Calculated properties

CaSrBaB2O6 in Cm
functional: r²SCAN
volume of the unit cell (22 atoms): 291.1 Å³
volume per atom: 13.23 Å³

IrY14Li2O14I19 in P-1
functional: r²SCAN
cell volume V (Z = 1): 1316 Å³
volume per atom: 26.32 Å³

Ge2SiN4 in Pm
functional: LDA
cell volume V (14 atoms): 161.2 Å³

MoWTaN3 in R3
functional: PBEsol
volume of the conventional unit cell (hexagonal axes, Z = 3): 183.5 Å³

BiIn in F-43m
functional: PBEsol
unit cell volume: 303.9 Å³
number of formula units Z: 4

TiGeAs in P4/nmm
functional: r²SCAN
conventional cell volume: 99.48 Å³
number of atoms in the cell: 6
volume per atom: 16.58 Å³

MgLa2CrO6 in R-3
functional: LDA
cell volume (hexagonal axes): 336.5 Å³
number of formula units Z: 3

B3S4F in P3121
functional: r²SCAN
volume of the unit cell: 660.7 Å³
number of atoms in the cell: 24

alpha-MnS in Fm-3m
functional: r2SCAN+rVV10
volume of the unit cell (Z = 4): 136.3 Å³

ZrSiO4 in I41/amd
functional: PBE
cell volume (24 atoms): 268.6 Å³
volume per atom: 11.19 Å³

InBiS3 in P21/m
functional: r2SCAN+rVV10
cell volume: 248.4 Å³
number of formula units Z: 2

Mo5Ta in P-3m1
functional: MACE-MPA-0 (machine-learned potential)
unit-cell volume: 96.44 Å³
number of atoms in the cell: 6

hcp Al in P63/mmc
functional: PBEsol
cell volume V: 32.63 Å³
number of atoms in the cell: 2

Cu3Ni in Cmmm
functional: PBE
cell volume V: 93.59 Å³
number of formula units Z: 2
volume per atom: 11.70 Å³

Ru2TiTa in P4/mmm
functional: LDA
cell volume V (4 atoms): 57.99 Å³
volume per atom: 14.50 Å³

Sc2MgTe4 in Ama2
functional: MACE-MPA-0 (machine-learned potential)
volume of the conventional unit cell: 1085 Å³
number of atoms in the cell: 28

Sn3ZrLi2S6 in C2/m
functional: r²SCAN
unit cell volume: 531.1 Å³
number of atoms in the cell: 24

Co in Fm-3m
functional: WC
unit cell volume (4 atoms): 42.17 Å³

AgAuNiBi in P3m1
functional: PBEsol
conventional cell volume (4 atoms): 74.69 Å³

PdZr in Cmcm
functional: r2SCAN-L
unit cell volume (8 atoms): 153.9 Å³

VSn2Pt2S10 in P-3m1
functional: rev-vdW-DF2
conventional cell volume: 300.7 Å³
number of formula units Z: 1
volume per atom: 20.05 Å³

Mn4FeCo10Si5 in R-3m
functional: r²SCAN
unit cell volume (hexagonal axes): 654.0 Å³
number of formula units Z: 3

CsCl-type CdO
functional: r²SCAN
unit cell volume (Z = 1): 24.10 Å³

Bi3Cd4Cs in P4/mmm
functional: PET-OMat-S (machine-learned potential)
volume of the conventional unit cell (8 atoms): 286.0 Å³

MgCd3S4 in P-4m2
functional: HSE06
unit cell volume: 198.6 Å³
number of formula units Z: 1

LaRuAuGa2 in P4/nmm
functional: MACE-MPA-0 (machine-learned potential)
remark: doubtful: it relaxed to a cell whose proportions differ from the given one's by over 8%
unit cell volume: 206.0 Å³
number of formula units Z: 2

K5Te3 in I4/m
functional: PBE
unit cell volume: 1248 Å³
number of atoms in the cell: 32

InScCsCl6 in P312
functional: r2SCAN+rVV10
volume of the unit cell (9 atoms): 305.0 Å³
volume per atom: 33.89 Å³

AlCdZnRh4Ti in P4mm
functional: SevenNet-0 (machine-learned potential)
conventional cell volume: 236.5 Å³
number of formula units Z: 2

AgInAu2Sr2 in P1
functional: PBEsol
cell volume V: 149.7 Å³
number of formula units Z: 1

Al3Nb2Hf2 in P6/mmm
functional: PET-OMat-S (machine-learned potential)
unit cell volume (7 atoms): 125.9 Å³

Al3Ba3SiGe2H3 in R3
functional: PET-OMAD-S (machine-learned potential)
volume of the unit cell (hexagonal axes, Z = 3): 742.3 Å³